r2SCAN+rVV10 gives LiTlPbCl4 (space group P21/m) an E_f of -1.54 eV per atom.

B3LYP gives CeRu2Si2 (space group I4/mmm) an E_f of -0.99 eV per atom.

r2SCAN predicts that GdKP4O12 (space group C2/c) has an E_f of -2.65 eV per atom.

r2SCAN predicts that ZnCd2Ca (space group Cmcm) has an E_f of -0.30 eV per atom.

HSE06 predicts that Zn3PbS2Se2 (space group Pm) has an E_f of -0.73 eV per atom.

r2SCAN gives CuSrGe (space group I41md) an E_f of -0.45 eV per atom.

PET-MAD-S 1.6 (machine-learned potential) predicts that TlZnRhI6 (space group P312) has an E_f of -0.64 eV per atom.

r2SCAN predicts that Ni2La2Si (space group Immm) has an E_f of -0.53 eV per atom.

r2SCAN predicts that PtRhHf2 (space group Cmcm) has an E_f of -1.06 eV per atom.

r2SCAN predicts that Th2CN (space group R-3m) has an E_f of -1.10 eV per atom.

HSE06 gives Sr2Zn2GeSn (space group P-6m2) an E_f of -0.55 eV per atom.

r2SCAN predicts that Al3AgTl2Si3O12 (space group Cc) has an E_f of -2.62 eV per atom.

vdW-DF2 predicts that Zn2SnMgO4 (space group Pmm2) has an E_f of -2.03 eV per atom.

HSE06 gives Cu2ZnSiSeSTe2 (space group Cm) an E_f of -0.43 eV per atom.

r2SCAN+D3(BJ) predicts that SnPd2S6 (space group C2/m) has an E_f of -0.41 eV per atom.

r2SCAN predicts that Ni4CaP3 (space group P4/mmm) has an E_f of -0.76 eV per atom.

r2SCAN gives YB2C2 (space group P4/mbm) an E_f of -0.54 eV per atom.

PBEsol predicts that NbSi4C5 (space group Imm2) has an E_f of -0.04 eV per atom.

HSE06 predicts that CoW2 (space group I4/mcm) has an E_f of 0.31 eV per atom.

r2SCAN gives RhAs4 (space group P21/c) an E_f of -0.29 eV per atom.

SevenNet-0 (machine-learned potential) predicts that NiVBaP2 (space group I-4m2) has an E_f of -0.86 eV per atom.

r2SCAN gives Ni3Ga (space group I4/mmm) an E_f of -0.25 eV per atom.

r2SCAN+D3(BJ) predicts that Ga2Sb2Se3Te3 (space group P2/m) has an E_f of -0.25 eV per atom.

r2SCAN predicts that Ti3IrO (space group I4/mcm) has an E_f of -1.59 eV per atom.